SnGeTiO6 (space group P312, no. 149)
functional: DFT-PBEsol
frequency of the lowest Γ-point optical mode (negative values denote imaginary frequencies): 106.7 1/cm
average ε_∞: 5.498
mean long-wavelength refractive index: 2.345
birefringence n_∥ − n_⊥ relative to the optic axis: -0.176

SiP2Se6 (space group R3, no. 146)
functional: r2SCAN + SOC
remark: The undoped crystal's own electrons and holes change the coefficient by 10 μV/K or more up to 10¹⁸ per cm³ at 900 K, and the second set's often at heavier doping and lower temperature too. Those values hang on the gap, and on giving electrons and holes the same relaxation time. r2SCAN usually makes a gap too narrow. HSE06 gives these bands a gap of 1.72 eV
intrinsic electrical conductivity divided by the relaxation time at 900 K: 0.0040 ×10¹⁸ per Ω m s

K3BiSe4 (space group Cmmm, no. 65)
functional: hybrid DFT (HSE06)
frequency of the lowest Γ-point optical mode (negative values denote imaginary frequencies): 33.55 1/cm

In2Si2O7 (space group P21/c, no. 14)
functional: DFT (r2SCAN)
calculated energy band gap: 3.58 eV

CaThCl6 (space group R-3, no. 148)
functional: r2SCAN+rVV10
minimum Th–Cl interatomic distance: 2.69 Å
minimum Ca–Cl interatomic distance: 2.73 Å

RbInBr2 (space group P4/mmm, no. 123)
functional: r2SCAN+rVV10
main component V_zz of the EFG tensor at Rb: -0.015 ×10²¹ V/m²
EFG asymmetry parameter η at the Rb site: 0.00
Rb NQCC (absolute value): 0.048 MHz
highest nuclear quadrupole resonance frequency of rubidium: 0.024 MHz
main component V_zz of the EFG tensor at In: -0.43 ×10²¹ V/m²
EFG asymmetry parameter η at the In site: 0.00

Sr2PdAuN (space group P4/mmm, no. 123), cell parameters taken from Sr2PdCuN
functional: hybrid DFT (HSE06)
electronic density of states near the Fermi level (within about 0.2 eV): 0.185 states/eV per atom

BiSc3S6 (space group P21/m, no. 11), ruthenium-on-scandium substitution (RuSc)
functional: the study of a defect in HSE06 (with r2SCAN's lattice and size correction)
E_C − E_D (HSE06): 1.83 eV
acceptor transition level of the defect above the valence band maximum (HSE06): 1.15 eV
distance of the deepest charge transition level from the closer band edge, calculated with HSE06: 1.15 eV

C5FeO5 (space group C2/c, no. 15), pressurized to 4.5 GPa
functional: HSE06+BSE
energy of the first bright exciton: 2.841 eV

Pr3NdZr4O14 (space group R-3m, no. 166)
functional: DFT (r2SCAN)
heat of formation: -3.73 eV/atom

CaTi2O5 (space group C2), holes
functional: r2SCAN + SOC
remark: The holes are so heavy that they may hop rather than move in bands, which the calculation assumes
thermopower S with 1e+18 carriers/cm³ at 900 K: 763 μV K⁻¹
thermopower S with 1e+19 carriers/cm³ at 900 K: 565 μV K⁻¹
thermopower S with 1e+20 carriers/cm³ at 900 K: 366 μV K⁻¹
thermopower S with 1e+21 carriers/cm³ at 900 K: 160 μV K⁻¹

V7S8 (space group P-1)
functional: DFT (r2SCAN)
heat of formation: -1.30 eV/atom